Task: estimate the r²SCAN result for monoclinic SrNb2O6 (C2/m, No. 12) (remark: doubtful).
Answer: reciprocal of the direction-averaged inverse hole effective mass 1.380 mₑ

Q: What does WC give for the orthorhombic MnCr2WO8(100) surface (Cmmm, No. 65) (t_film = 9.5 Å) (remark: not the ground state; doubtful: it includes the strain energy of another functional's geometry)?
A: The surface formation energy is 1.2 J m⁻².